PBE0 run on L12 CrPt3 (Pm-3m) finished: spin magnetic moment μS on the chromium atom = 3.30 μ_B, spin magnetic moment μS on the platinum atom = 0.29 μ_B [observed: ordered moment 2.22 μB (for Cr, 300 K, ordered alloy), ordered moment 0.27 μB (Cu3Au type, for Pt, ordered state)]
B3LYP run on chromium(III) oxychloride (CrOCl) (Pmmn, #59) (remark: it relaxed far from the starting structure) finished: spin magnetic moment μS on the chromium atom = 2.48 μ_B